Computed values

- CoNi in Pnma, no. 62: OFR2 (remark: doubtful: it includes the strain energy of another functional's geometry) formation energy -0.01 eV per atom
- Pd₆SnY in P4/mmm, no. 123: DFT (r2SCAN) formation energy -0.69 eV per atom
- Y₀.₈₇₅Gd₀.₁₂₅VO₄ in I4₁/amd, no. 141, random solid solution: DFT (r2SCAN) formation energy -3.29 eV per atom
- CsGe₇P₁₅ in R3m, no. 160: r²SCAN+rVV10 formation energy -0.11 eV per atom
- FeNaO₈S₂ in C2/m, no. 12: r²SCAN+U formation energy -1.75 eV per atom
- CaAg3Ga2 in Cmmm: vdW-DF2 formation energy -0.19 eV per atom
- Ag2HgO2 in P43212: DFT (r2SCAN) formation energy -0.27 eV per atom
- H₂O₂Sr in Aea2, no. 41: DFT (r2SCAN) formation energy -1.87 eV per atom; vs lab value: H2O2Sr (Pnma): formation enthalpy = -959 kJ/mol (298 K)
- AlNi₅ in P6̄2m, no. 189: DFT (r2SCAN) formation energy -0.23 eV per atom
- CoGaMg in Cmcm, no. 63: DFT (r2SCAN) formation energy -0.21 eV per atom
- In₂LaPd in Fm3̄m, no. 225: MS1 formation energy -0.51 eV per atom
- F₆Mg₂Sr in P3̄1m, no. 162: GAM (remark: doubtful: it includes the strain energy of another functional's geometry) formation energy -3.60 eV per atom
- CIn₂OZr₄ in P3̄m1, no. 164: DFT (PBEsol) formation energy -1.12 eV per atom
- MoRu₅ in P6̄2m, no. 189: PET-OMAD-S (machine-learned potential) formation energy -0.02 eV per atom
- Ba₆PRh in R3̄, no. 148: DFT (r2SCAN) formation energy -0.43 eV per atom
- CoN₂Ti₄ in Cmcm, no. 63: DFT (r2SCAN) formation energy -1.29 eV per atom
- SeTeZr in C2/m, no. 12: PET-MAD-S 1.6 (machine-learned potential) (remark: doubtful: it includes the strain energy of another functional's geometry) formation energy -1.32 eV per atom
- GeSbTi₆ in Amm2, no. 38, 1/1 SL: PET-OMat-S (machine-learned potential) formation energy -0.37 eV per atom
- Al₂CoLaLi in P4/mmm, no. 123: DFT (LDA) formation energy -0.30 eV per atom
- S₈Ta₂TiV in P2/m, no. 10: r²SCAN+D3(BJ)-ATM formation energy -1.33 eV per atom
- AuPd in C2/m, no. 12: DFT (r2SCAN) formation energy -0.09 eV per atom
- HgIn₂Se₄ in I4̄, no. 82: r²SCAN+rVV10 formation energy -0.58 eV per atom
- C₇Mn₂Sc₅ in Cmmm, no. 65: DFT (r2SCAN) formation energy -0.51 eV per atom
- AuNb₃ in P4/nmm, no. 129: DFT (PBEsol) formation energy -0.11 eV per atom
- ordered In₀.₅Al₀.₅Sb in I4̄2d, no. 122: hybrid DFT (HSE06) formation energy -0.26 eV per atom
- NbBrCl in P3m1: HSE06+D3(BJ) (remark: doubtful: the cells may be in different spin or electronic states, so their differences needn't come from the stated change) formation energy -1.02 eV per atom
- AlB4As3P2 in Fmm2: r²SCAN+rVV10 formation energy 0.22 eV per atom
- CuRuSn₄ in I4/mcm, no. 140: DFT (r2SCAN) formation energy -0.04 eV per atom
- BaKO₄P in Pnma, no. 62: DFT (r2SCAN) formation energy -2.90 eV per atom
- Ga₄HfMo₂Ti₅ in C2/m, no. 12: SevenNet-0 (machine-learned potential) formation energy -0.44 eV per atom
- Cl₄ReTe₂ in I4̄, no. 82: r²SCAN+rVV10 formation energy -0.67 eV per atom
- V3Ga3Al2 in Pmmm: DFT (PBEsol) formation energy -0.19 eV per atom